Zr3Ti2S10 (C2/m) by MACE-MPA-0+D3(BJ) (machine-learned potential) → unit cell volume (30 atoms) 630.9 Å³
TiPd6Zn5 (P2/m) by r2SCAN → unit cell volume (Z = 1) 170.2 Å³
La4SnPbO10 (P2/m) by r2SCAN → unit cell volume (16 atoms) 222.4 Å³, volume per atom 13.90 Å³
Au3AgZn2 (P4/mmm) by r2SCAN → unit cell volume (Z = 1) 97.34 Å³
Zn8S3Se5 (R3m) by Stillinger-Weber (force field) → unit cell volume (hexagonal axes) 1041 Å³, number of formula units Z 3
Ag2InGaTe4 (I-4) by HSE06 → unit cell volume 520.3 Å³, number of formula units Z 2, volume per atom 32.52 Å³
MoCoGe (Pnma) by SevenNet-l3i5 (machine-learned potential) → unit cell volume (Z = 4) 162.0 Å³
TlCoCl3 (Pnma) by HSE06 → unit cell volume 480.4 Å³, number of formula units Z 4